First-principles data

When Y3LuGaB3 (space group Cm) is calculated with DFT-PBEsol, the cell volume V (16 atoms) is 283.6 Å³.

We ran DFT (r2SCAN) on Ca3Am2Sb3O14 (space group C2/m) and found that its cell volume V (Z = 2) is 579.0 Å³.

When TmRh2Si (space group Cmcm) is calculated with DFT (r2SCAN), the cell volume V (16 atoms) is 274.7 Å³.

When Cd3MgSe4 (space group R3m) is calculated with r2SCAN+rVV10, the cell volume V (hexagonal axes) is 667.1 Å³, the number of atoms in the cell is 24 and the volume per atom is 27.80 Å³.

We ran DFT (r2SCAN) on NbWMoMn (space group Imm2) and found that its cell volume V is 119.7 Å³, its number of formula units Z is 2 and its volume per atom is 14.96 Å³.

When Sc3BiS6 (space group P21/m) is calculated with DFT-PBEsol, the cell volume V is 405.4 Å³ and the number of formula units Z is 2.

We ran DFT-PBE on Ba2LaNbO6 (space group Fm-3m) and found that its cell volume V is 669.9 Å³ and its number of atoms in the cell is 40.

We ran SevenNet-0 (machine-learned potential) on CdZn5Sb4 (space group P-42m) and found that its cell volume V is 268.5 Å³ and its number of formula units Z is 1.